Computed values

* chalcopyrite CuGaTe2, F-for-Te substitution (FTe), in the growth limit that most favours this defect: r2SCAN+rVV10 with HSE06 band edges (remark: further charges may be stable) defect formation energy at the valence band maximum (q = +1) 1.73 eV, defect formation energy at the valence band maximum (q = -1) 2.86 eV, defect formation energy at the valence band maximum (q = -2) 4.19 eV, defect formation energy at the valence band maximum (q = -3) 5.43 eV
* CaBi6V4O20 (P-1), V vacancy, site 2i at 0.06 0.27 0.76, in the growth that favours it most: r2SCAN with HSE06 band edges defect formation energy at the valence band maximum (q = +2) 1.46 eV, defect formation energy at the valence band maximum (q = 0) 4.73 eV, defect formation energy at the valence band maximum (q = -1) 6.24 eV, defect formation energy at the valence band maximum (q = -2) 8.04 eV, defect formation energy at the valence band maximum (q = -3) 9.94 eV
* orthorhombic Rb2Li14Pb3O14 (rubidium lithium lead oxide) (Immm), O vacancy (VO), Wyckoff 8m, x = 0.29, y = 0, z = 0.25, optimal growth conditions for forming this defect: r2SCAN with HSE06 band edges (remark: further charges may be stable) defect formation energy at the valence band maximum (q = +2) -1.87 eV, defect formation energy at the valence band maximum (q = +1) -0.19 eV, defect formation energy at the valence band maximum (q = 0) 1.67 eV
* monoclinic In2Te2Se (Cc), Co-for-In substitution (CoIn), Wyck. 4a, frac. coords. 0.05 0.26 0.51, most defect-favoring growth limit: r2SCAN+rVV10 with HSE06 band edges defect formation energy at the valence band maximum (q = +2) 1.47 eV, defect formation energy at the valence band maximum (q = +1) 1.46 eV, defect formation energy at the valence band maximum (q = 0) 1.22 eV, defect formation energy at the valence band maximum (q = -1) 1.58 eV, defect formation energy at the valence band maximum (q = -2) 3.37 eV
* cubic Ba2ScSbO6 (Fm-3m), O vacancy (VO), in the growth limit that most favours this defect: r2SCAN with HSE06 band edges (remark: further charges may be stable) defect formation energy at the valence band maximum (q = +2) -3.49 eV, defect formation energy at the valence band maximum (q = +1) -1.16 eV, defect formation energy at the valence band maximum (q = 0) 1.29 eV
* cubic MgCd3Se4 (magnesium cadmium selenide) (P-43m), F-for-Se substitution (FSe), in the growth limit that most favours this defect: r2SCAN+rVV10 with HSE06 band edges (remark: further charges may be stable) defect formation energy at the valence band maximum (q = +1) 0.53 eV, defect formation energy at the valence band maximum (q = -1) 4.11 eV
* tetragonal KBH4, Ba-for-K substitution (BaK), μ_i fixed by the host's decomposition phases: r2SCAN with HSE06 band edges defect formation energy at the valence band maximum (q = +1) -3.65 eV, defect formation energy at the valence band maximum (q = 0) 2.53 eV, defect formation energy at the valence band maximum (q = -1) 9.95 eV
* monoclinic La2ScAlO6 (lanthanum scandium aluminum oxide) (P21/c), Eu-for-La substitution (EuLa), in the growth limit that most favours this defect: r2SCAN with HSE06 band edges defect formation energy at the valence band maximum (q = 0) 0.22 eV, defect formation energy at the valence band maximum (q = -1) 3.22 eV
* orthorhombic Ga2AlN3 (gallium aluminum nitride) (Imm2), Ga vacancy (VGa), in the growth limit that most favours this defect: r2SCAN with HSE06 band edges defect formation energy at the valence band maximum (q = -3) 13.87 eV
* Cs2Sn(NH2)6 (P-3), Cs vacancy, in equilibrium with the phases into which the crystal would decompose: r2SCAN+rVV10 with HSE06 band edges (remark: further charges may be stable) defect formation energy at the valence band maximum (q = 0) 2.50 eV, defect formation energy at the valence band maximum (q = -1) 4.11 eV
* monoclinic LiHo3Ge2O8F2 (C2/c), Li vacancy (VLi), in the growth limit that most favours this defect: r2SCAN with HSE06 band edges (remark: further charges may be stable) defect formation energy at the valence band maximum (q = +1) 2.75 eV, defect formation energy at the valence band maximum (q = 0) 2.04 eV, defect formation energy at the valence band maximum (q = -1) 3.64 eV
* rhombohedral GaAlSb2 (gallium aluminum antimonide) (R3m), Al-on-Ga antisite defect (AlGa), in the growth limit that most favours this defect: r2SCAN+rVV10 with HSE06 band edges defect formation energy at the valence band maximum (q = 0) 0.03 eV